WSb2O6 [Pc]
functional: r²SCAN+D4
magnetic moment: 0.00 μB per atom

FeMoI5 [Cmme], double counting: following, kelvin: 600
functional: PBEsol+DMFT at 600 K, paramagnetic
DMFT spectral gap in the paramagnetic state: 0.0 eV
largest screened local moment along one axis from paramagnetic DMFT: 3.9 Bohr magnetons
maximum root-mean-square z component of the instantaneous local moment in DMFT: 3.90 Bohr magnetons

TlNdTe4 [P4/nbm]
functional: r²SCAN+rVV10
density: 7.00 g cm⁻³
energy above the convex hull of competing phases: 13 meV/atom

GaBP2 [R3m], +3% biaxial strain in the (0001) plane
functional: PBE+D3(BJ)
bulk modulus B0: 87 GPa

Li3Si [R-3m]
functional: DFT (PBE)
formation energy per atom: -0.26 eV per atom

KMo3As3 [P63/m]
functional: r²SCAN+rVV10
theoretical bandgap: 0.00 eV

delafossite silver indium oxide [R-3m], at 8 GPa
functional: DFT (PBEsol)
isotropic shear modulus μ (Hill approximation): 24.18 GPa
VRH Young's modulus: 69.07 GPa
elastic stiffness constant C11: 207.7 GPa
elastic stiffness constant C12: 101.7 GPa
elastic stiffness constant C13: 125.0 GPa

AgHg4O4F [C2/c]
functional: r²SCAN+rVV10
density: 11.12 g cm⁻³
energy above the convex hull of competing phases: 134 meV/atom
energy of cohesion: 2.31 eV per atom
density of states at the Fermi energy: 0.16 per eV per atom